First-principles data

YKCs₂Cl₆ (Fm-3m) was studied in PBE, where its conventional cell volume (Z = 4) equals 1457 Å³. GaBNAs (P3m1) was studied in r2SCAN+rVV10, where its conventional cell volume (4 atoms) equals 56.29 Å³. Within r2SCAN, PbCuY (P6₃mc) is found to have a conventional cell volume of 134.4 Å³ and a number of formula units Z of 2. IrBa₄O₆ (R-3c) was studied in r2SCAN, where its conventional cell volume (hexagonal axes, 66 atoms) equals 1150 Å³. CuNa₂SbSe₄ (I-42m) was studied in HSE06, where its conventional cell volume equals 457.0 Å³ and its number of formula units Z equals 2. Within PBEsol, Al₃Cu₂ (C2/m) is found to have a conventional cell volume of 138.3 Å³ and a number of formula units Z of 2. Within r2SCAN+rVV10, Ga₂TeS₂ (Cc) is found to have a conventional cell volume (Z = 4) of 484.2 Å³. Within r2SCAN, ZrRh3Au2 (P-3m1) is found to have a conventional cell volume of 767.5 Å³, a number of formula units Z of 8 and a volume per atom of 15.99 Å³. Within PBEsol, Ti₂SrBaO₆ (P4/mmm) is found to have a conventional cell volume of 121.5 Å³ and a number of atoms in the cell of 10. Within r2SCAN+rVV10, Tl2HgSnSe4 (I-42m) is found to have a conventional cell volume of 446.7 Å³ and a number of formula units Z of 2. Within LAK, SnSc₄GeSe₂ (P2/m) is found to have a conventional cell volume (8 atoms) of 182.3 Å³ and a volume per atom of 22.78 Å³. Ta₂AlLuO₈ (Cmmm) was studied in PBEsol, where its conventional cell volume (24 atoms) equals 276.3 Å³ and its volume per atom equals 11.51 Å³. Within r2SCAN, HfSe (P63/mmc) is found to have a conventional cell volume (4 atoms) of 76.42 Å³ and a volume per atom of 19.10 Å³. Within r2SCAN, Na4CdAs2 (R-3m) is found to have a conventional cell volume (hexagonal axes) of 593.8 Å³ and a number of formula units Z of 3. TiHfCSi (Pm) was studied in PBEsol, where its conventional cell volume equals 110.7 Å³ and its number of formula units Z equals 2. Within r2SCAN+U, orthorhombic perovskite FeTbO₃ is found to have a conventional cell volume of 227.0 Å³, a number of formula units Z of 4 and a volume per atom of 11.35 Å³. Within r2SCAN, TbMg2 (P63/mmc) is found to have a conventional cell volume (12 atoms) of 311.8 Å³. Within optB88-vdW, Ga₂SbP (P-4m2) is found to have a conventional cell volume of 102.7 Å³ and a number of formula units Z of 1. Hf₂TeSe (Pc) was studied in MS-B86bl, where its conventional cell volume (8 atoms) equals 169.4 Å³. AlGa₃N₄ (R3m) was studied in vdW-DF-cx, where its conventional cell volume (hexagonal axes) equals 273.4 Å³ and its number of atoms in the cell equals 24. GaLa₆Mg (P4/mmm) was studied in PBEsol, where its conventional cell volume equals 239.3 Å³, its number of atoms in the cell equals 8 and its volume per atom equals 29.91 Å³. ZnSe was studied in PBEsol, where its conventional cell volume (Z = 4) equals 178.5 Å³ and its volume per atom equals 22.31 Å³. GaZnScO₄ (Imma) was studied in r2SCAN+D3(BJ), where its conventional cell volume (Z = 4) equals 307.9 Å³. PtRuTi₂ (P4/mmm) was studied in r2SCAN, where its conventional cell volume (Z = 1) equals 60.12 Å³ and its volume per atom equals 15.03 Å³.